Calculated properties

KZn₄Ga (P-6m2) by r2SCAN+rVV10 → total spin moment per formula unit 0.00 μB
L21 Ni$_2$TiIn by revTPSS → total magnetic moment 0.00 μB/formula unit
cadmium niobium oxide (Cd$_2$Nb$_2$O$_7$) (Fd$\bar{3}$m) by hybrid DFT (HSE06) → magnetic moment 0.00 μB/formula unit
manganese vanadium silicide (Mn$_3$V$_3$Si$_2$) (Pn$\bar{3}$m) by DFT (LDA) (remark: doubtful; another spin order may be lower) → magnetic moment per formula unit 1.25 μB
calcium zirconium manganese oxide (Ca$_2$ZrMnO$_6$) (Fm$\bar{3}$m) by hybrid DFT (HSE06) (remark: not the ground state) → net magnetic moment 3.0 μB per formula unit
NbMnRuIr intermetallic (F$\bar{4}$3m) by LAK → magnetic moment per formula unit 4.90 μB
Re$_2$NiRu intermetallic (Cmcm) by DFT (r2SCAN) → magnetic moment 0.00 μB/formula unit
barium cobalt oxide (BaCo$_2$O$_4$) (Cmc2$_1$) by hybrid DFT (HSE06) → net moment 0.00 μB/formula unit
InGeTe$_3$ (P$\bar{3}$1m) by r2SCAN+rVV10 → magnetic moment per formula unit 0.00 μB
U$_3$Co$_9$Ge$_2$B$_4$ (P6/mmm) by DFT (r2SCAN) → total spin moment 6.54 μB/formula unit
Hg$_2$Sb$_2$O$_7$ pyrochlore by DFT (r2SCAN) → net magnetic moment 0.00 μB per formula unit
holmium indium selenide (HoInSe$_2$) (R$\bar{3}$m) by AM05+U (remark: another spin order may be lower) → net magnetic moment 3.63 μB/formula unit
strontium gallium oxide (Sr$_3$Ga$_2$O$_6$) (I4/mmm) by r2SCAN+rVV10 → net moment per formula unit 0.00 μB
silver tin fluoride (AgSnF$_6$) (P$\bar{1}$) by DFT (PBEsol) → net moment per formula unit 0.00 μB
RbSbSe$_2$ (R$\bar{3}$m) by DFT (r2SCAN) → total magnetic moment 0.00 μB/formula unit
LaAu$_2$HgCd$_8$ intermetallic (I4$_1$/amd) by DFT (r2SCAN) → total spin moment per formula unit 0.00 μB